Calculated properties

Q: What does r²SCAN give for tetragonal Ge1 Lu2 Te1 (#122)?
A: The average electron effective mass is 0.86 mₑ.

Q: What does r2SCAN+rVV10 give for amorphous Te<sub>0.64</sub>Se<sub>0.2</sub>Sb<sub>0.16</sub> (remark: a learned potential made the glass; this method failed its lab check; its conductivities tend to be low)?
A: The thermal conductivity at 100 K from Allen-Feldman theory is 0.142 W/(m·K), the thermal conductivity at 150 K from Allen-Feldman theory is 0.148 W/(m·K), the thermal conductivity at 200 K from Allen-Feldman theory is 0.150 W/(m·K), the thermal conductivity at 250 K from Allen-Feldman theory is 0.151 W/(m·K), the thermal conductivity at 400 K from Allen-Feldman theory is 0.152 W/(m·K) and the thermal conductivity at 500 K from Allen-Feldman theory is 0.152 W/(m·K).

Q: What does r²SCAN give for a (10-10) slab of trigonal Al4 Ge6 La3 (#164) (terminated by AlGe<sub>2</sub> (out of Al<sub>2</sub>Ge<sub>3</sub>) over AlGe<sub>2</sub> (out of Al<sub>2</sub>Ge<sub>3</sub>) and 3 La and, on the other side, terminated by AlGe (out of Al<sub>2</sub>Ge<sub>3</sub>) over AlGe (out of Al<sub>2</sub>Ge<sub>3</sub>) and 3 La)?
A: The avg. surface energy γ<sub>s</sub> is 0.93 J/m^2 and the mean tensile surface stress τ (in-plane average) is 1.2 N/m.

Task: estimate the r2SCAN + SOC result for trigonal Fr1 O8 S2 V1 (#147).
Answer: orbital moment per V atom (M ∥ c) -0.029 μB and orbital moment of V for a-axis magnetisation -0.036 μB

Task: estimate the r²SCAN result for monoclinic Ag1 Al1 Ba3 (#11).
Answer: enthalpy of formation -0.2 eV/atom

Task: estimate the r²SCAN result for triclinic Ba1 N4 O4 Si4 Sr1 (#1).
Answer: electron effective mass along a direction 5° from [001] 0.79 mₑ, effective mass of electrons (12° from the normal to the a–c plane) 1.7 mₑ and electron effective mass at 3° from the normal to the bc plane 2.3 mₑ

Task: estimate the r²SCAN result for K2TlNpF8 (I-4m2).
Answer: cell volume per atom 18 Å³/atom

Task: estimate the r²SCAN result for rhombohedral Au5 In1 (#155).
Answer: plasma energy 7.70 eV, Fermi-surface rms average of v<sub>F</sub> 12.0 ×10⁵ m/s, product of electrical resistivity ρ and carrier mean free path λ 10.5 ×10⁻¹⁶ Ω m², min. plasma freq. 7.55 eV, maximum plasma energy ħω_p 8.00 eV and product of bulk resistivity and mean free path (ρ<sub>0λ</sub>) along the optimal axis 10.1 ×10⁻¹⁶ Ω m²

Task: estimate the r²SCAN result for monoclinic Au4 Mg2 Sr3 (#12).
Answer: spectral width of the indefinite-permittivity range 0.00 eV and average interband contribution to Im(ε) in the 800–2500 nm range 33

Task: estimate the r2SCAN+rVV10 result for monolayer ZrS3 on Mo(110) (remark: the sheet didn't stay whole).
Answer: energy per unit area to separate the interface into unrelaxed slabs 5.54 J/m^2, interlayer distance 1.86 Å, contact work function 4.68 eV and vacuum level shift on adding the 2D layer 0.00789 eV

Q: What does r²SCAN give for monoclinic Ag2 Ba3 Ca1 (#12)?
A: The calculated energy band gap is 0.0 eV.

Task: estimate the HSE result for monoclinic Ge1 Se4 Sn2 (#12).
Answer: average DOS within approximately ±0.4 eV of the Fermi level 0.305 states/eV per atom

Q: What does r²SCAN give for hexagonal Fe1 Ni1 P1 (#189)?
A: The cell volume per atom is 11 Å³/atom.

Q: What does r²SCAN give for a (111) slab of cubic Ga2 N1 Sc6 (#225) (15.0 Å thick film)?
A: The work function φ is 3.8 eV.

Q: What does r2SCAN+U+rVV10 give for monoclinic Cl6 Mo1 Rb1 (#8)?
A: The shear modulus G is 5.5 GPa, the modulus of elasticity in tension is 14.5 GPa, the Poisson's ratio (μ) is 0.32, the mass per unit volume is 2.81 g/cm³, the bulk modulus under hydrostatic loading is 12.9 GPa and the universal anisotropic index is 2.5.

Task: estimate the r²SCAN result for monoclinic Ag2 O3 Pt1 (#12).
Answer: cell volume per atom 14 Å³/atom

Task: estimate the r²SCAN result for the (10-11) surface of beta-MoSi2 (P6222) (ending in half a plane of Si over Si).
Answer: mean of the two principal surface stresses (tension positive) 2.6 N/m

Task: estimate the r2SCAN+U result for orthorhombic In2 Mn1 O8 Sb1 (#65).
Answer: elastic modulus c<sub>44</sub> 47.2 GPa, elastic modulus c<sub>55</sub> 111 GPa and elastic modulus c<sub>66</sub> 27.6 GPa

Q: What does r²SCAN give for orthorhombic Co6 Ga6 Hf1 (#71)?
A: The elastic modulus c<sub>11</sub> is 264 GPa, the elastic modulus c<sub>12</sub> is 70.5 GPa, the elastic modulus c<sub>13</sub> is 117 GPa, the elastic modulus c<sub>22</sub> is 332 GPa, the elastic modulus c<sub>23</sub> is 68.6 GPa and the elastic modulus c<sub>33</sub> is 282 GPa.

Q: What does r2SCAN with HSE06's shift give for amorphous Ge36As29Se35 (remark: a learned potential made the glass; this method failed a lab check: Tauc gap, between like materials)?
A: The calculated Tauc gap is 0.786 eV.

Q: What does HSE give for rhombohedral Al2 C1 O1 (#166) (+3% biaxial strain parallel to (11-20), zero out-of-plane strain)?
A: The mean distance to the closest neighbouring atom is 1.989 Å, the distance from carbon to the closest atom in its first coordination shell is 1.954 Å and the longest C bond length in the first coordination shell is 2.294 Å.

Task: estimate the r²SCAN result for tetragonal Bi3 In1 Pd12 (#123).
Answer: plasma energy 3.06 eV, Fermi-surface rms average of v<sub>F</sub> 3.45 ×10⁵ m/s, product of electrical resistivity ρ and carrier mean free path λ 20.6 ×10⁻¹⁶ Ω m², min. plasma freq. 2.29 eV, maximum plasma energy ħω_p 3.38 eV and product of bulk resistivity and mean free path (ρ<sub>0λ</sub>) along the optimal axis 17.1 ×10⁻¹⁶ Ω m²

Q: What does r2SCAN+U give for monoclinic Cu7 Fe1 La6 O20 Sr2 (#6)?
A: The total magnetic moment per atom is 0.0 μB/atom.

Q: What does r2SCAN+rVV10 give for a film of cubic ScF<sub>3</sub>(100) on tetragonal BaSrTi<sub>2</sub>O<sub>6</sub>(110) [perovskite (100)]?
A: The separation work is 1.54 J/m^2, the shortest interfacial contact distance is 2.21 Å and the dipole-induced potential shift at the interface is 4.33 eV.

Q: What does r2SCAN+rVV10 give for monoclinic Ca2 Ge1 Se4 Sn1 (#10)?
A: The elastic modulus c<sub>44</sub> is 48.5 GPa, the elastic modulus c<sub>55</sub> is 48.5 GPa, the elastic modulus c<sub>66</sub> is 34.8 GPa, the elastic modulus c<sub>15</sub> is -17.2 GPa, the elastic modulus c<sub>25</sub> is 17.5 GPa and the elastic modulus c<sub>35</sub> is 0.2 GPa.

Q: What does r²SCAN give for monoclinic Ca2 Hf1 P4 Ti1 (#10)?
A: The elastic modulus c<sub>11</sub> is 162 GPa, the elastic modulus c<sub>12</sub> is 42.8 GPa, the elastic modulus c<sub>13</sub> is 56.0 GPa, the elastic modulus c<sub>22</sub> is 163 GPa, the elastic modulus c<sub>23</sub> is 56.8 GPa and the elastic modulus c<sub>33</sub> is 153 GPa.

Task: estimate the r²SCAN result for Sc2ZrSnN (P4/mmm).
Answer: NN Sc–N separation 2.21 Å, NN Zr–N separation 2.28 Å and NN Zr–Sn separation 3.12 Å

Task: estimate the r2SCAN + SOC result for orthorhombic Pb1 Sn3 Te4 (#65) (remark: The undoped crystal's own electrons and holes change the coefficient by 10 μV/K or more up to 10¹⁸ per cm³ at 300 K, up to 10¹⁹ at 600 K and up to 10²⁰ at 900 K, and the second set's often at heavier doping and lower temperature too. Those values hang on the gap, and on giving electrons and holes the same relaxation time. r2SCAN usually makes a gap too narrow. HSE06 gives these bands a gap of 0.05 eV).
Answer: intrinsic Seebeck coefficient along the c axis at room temperature 37 uV/K, intrinsic Seebeck coefficient along the c axis at 600 K 51 uV/K and intrinsic Seebeck coefficient along the c axis at 900 K 68 uV/K

Task: estimate the mBJ result for tetragonal Al2 Ga1 N5 Sc2 (#119).
Answer: average electron effective mass 1.06 mₑ

Task: estimate the r²SCAN result for triclinic Ca4 O19 P6 (#2).
Answer: elastic modulus c<sub>24</sub> -5.3 GPa, elastic modulus c<sub>25</sub> 0.3 GPa, elastic modulus c<sub>26</sub> -2.6 GPa, elastic modulus c<sub>34</sub> 1.6 GPa, elastic modulus c<sub>35</sub> 3.6 GPa and elastic modulus c<sub>36</sub> 7.2 GPa

Q: What does r²SCAN give for orthorhombic Ru2 Si1 Zn1 (#63)?
A: The maximum ρλ over the transport axes is 8.98 ×10⁻¹⁶ Ω m².

Task: estimate the r²SCAN result for HfZrC2 (P4/mmm).
Answer: Drude plasma frequency calculated with r2SCAN 3.30 eV, 300 K resistivity of 8-nm-wide square nanowires calculated with the r²SCAN functional 39.7 μΩ·cm, Ziman resistivity ρ<sub>e</sub>-ph at T = 77 K (r²SCAN) 1.01 μΩ·cm, τ<sub>Drude</sub> (300 K, r2SCAN) 27.3 fs, phonon-limited (1/ρ)(dρ/dT) at room temperature from r2SCAN 0.508 % per K and maximum-to-minimum directional resistivity ratio 1.07